First-principles data

Formula & Symmetry & Theory & Result \\
\hline
LuCuAsI & P3m1 & PBEsol & cell volume (4 atoms) 104.2 Å³ \\
Cr2GaN & P63/mmc & r2SCAN & cell volume V 93.04 Å³; number of formula units Z 2 \\
Nb8NiPt3 & C2/m & PBEsol & conventional cell volume 388.7 Å³; number of formula units Z 2; volume per atom 16.20 Å³ \\
Pb2In3SbS8 & R3m & r²SCAN+rVV10 & unit cell volume (hexagonal axes, Z = 3) 1130 Å³ \\
BeV2SiO8 & P-4 & r2SCAN & conventional cell volume 206.8 Å³; number of atoms in the cell 12 \\
FrZnF4 & I4/mcm & r2SCAN & conventional cell volume 408.0 Å³; number of atoms in the cell 24 \\
TaAs & Fm-3m & r2SCAN & unit-cell volume 143.8 Å³; number of atoms in the cell 8; volume per atom 17.97 Å³ \\
HfSTe & P3m1 & rev-vdW-DF2 & cell volume V 156.1 Å³; number of formula units Z 2 \\